Simulation summary

orthorhombic CaB2C6 in Amm2 was studied in r²SCAN+rVV10, where its atomic volume equals 11.3 Å³/atom. tetragonal Y2CuZn in P4/mmm was studied in r2SCAN, where its unscreened plasma frequency equals 4.13 eV, its Fermi-surface rms average of v_F equals 4.83 ×10⁵ m/s, its ρλ equals 14.5 ×10⁻¹⁶ Ω m², its lowest Drude plasma frequency equals 3.94 eV, its Drude plasma energy (maximum over directions) equals 4.47 eV and its ρ × λ (best axis) equals 12.1 ×10⁻¹⁶ Ω m². hexagonal Dy5NiPb3 in P63/mcm was studied in r2SCAN, where its average Bader volume per Dy atom equals 19.4 Å^3, its average Bader volume per Ni atom equals 23.1 Å^3 and its average Bader volume per Pb atom equals 40.0 Å^3. monolayer BiOCl on Al(111) was studied in r²SCAN+rVV10 with HSE06 band edges (remark: this method failed a lab check: a barrier's change between two contacts, against spectra), where its p-type Schottky barrier equals 3.79 eV. Within r²SCAN+rVV10, SiBNH glass (atomic ratio Si:B:N:H = 15:17:38:30, 2.367 g/cm3) (remark: a learned potential made the glass; this method failed its lab check; its conductivities tend to be low) is found to have an Allen–Feldman thermal conductivity κ_AF at T = 600 K of 1.33 W/mK. triclinic C19H15FO2 in P-1 was studied in r²SCAN with spin–orbit coupling, where its VB spin splitting equals 0.00 meV, its valence-band linear Rashba/Dresselhaus spin-splitting coefficient equals 0.00 eV Å, its conduction-band spin splitting Δ_c equals 0.00 meV and its conduction band spin splitting parameter α_c equals 0.00 eV Å. Within r2SCAN, tetragonal MgCuAu2 in P4/mmm is found to have a single-crystal elastic constant C11 of 160 GPa, a single-crystal elastic constant C12 of 92.5 GPa, a single-crystal elastic constant C13 of 114 GPa, a single-crystal elastic constant C33 of 132 GPa, a single-crystal elastic constant C44 of 57.5 GPa and a single-crystal elastic constant C66 of 26.2 GPa. hexagonal NbSi2 was studied in r2SCAN, where its abs. cross section per particle volume (small sphere in water, 400–700 nm) equals 7.0 μm²/μm³ and its abs. cross section per particle volume (small sphere in water, 700–1350 nm) equals 3.1 μm²/μm³.